DFT results

Q: What does HSE06 give for tetragonal CoGeNTh [P4/nmm]?
A: The computed band gap E_g is 0.00 eV.